We ran DFT (PBEsol) on BaSr3Pd (Pm-3m, no. 221) and found that its incompressibility is 20 GPa. When BaPtBr4 (I-4m2, no. 119) is calculated with r2SCAN+rVV10, the me* (∥ ab) is 0.52 m₀ and the electron effective mass along the c axis is 12 m₀. We ran hybrid DFT (HSE06) on RbGa3(SeO3)2F6 (P63mc) and found that its electronic contribution to the dielectric constant is 2.49, its refr. index is 1.58, its birefringence δ is 0.059, its normal-incidence reflectivity from ε∞ is 0.050 and its electronic polarizability volume is 20.8 Å³ per formula unit. When NaMnIn2Cl5 (Cmc21, no. 36) is calculated with r2SCAN+U+rVV10, the NN Mn–Cl separation is 2.40 Å, the NN Na–Cl separation is 2.76 Å and the NN In–Cl separation is 2.98 Å. When the WTe2(001)/Bi2Se3(0001) contact is calculated with r2SCAN+rVV10 with HSE06 band edges (remark: this method failed a lab check: a barrier's change between two metals on one substrate), the hole barrier height is 0.84 eV. We ran r2SCAN+rVV10 on Lu3Pd4Si4 (Immm) (no spin) and found that its mass density is 9.16 g cm⁻³, its cohesive energy (E_coh) is 5.55 eV atom⁻¹ and its N(EF) is 0.504 per eV per atom. We ran DFT (r2SCAN) on C-type Nd2O3 (remark: 4f levels left out) and found that its distance to the convex hull is 0.0 meV/atom and its mass density is 6.47 g cm⁻³. Experiment gives Nd2O3 (Ia-3) a density of 6.63 g/cm³ (bixbyite). When a MoSe2/PdSe2 heterobilayer is calculated with r2SCAN+rVV10 with HSE06 band edges (remark: this method failed a lab check: barrier for holes), the VBO (PdSe2 relative to MoSe2) is -0.328 eV.